Simulation summary

B5P3AsSb in R3m by GGA-PBEsol (remark: doubtful: it relaxed to a cell whose proportions differ from the given one's by over 8%) -> cell volume V (hexagonal axes, Z = 3) 395.8 Å³
Ag$_{2}$InBSe$_{4}$ in P1 by r2SCAN+rVV10 -> unit-cell volume (Z = 1) 182.9 Å³, volume per atom 22.86 Å³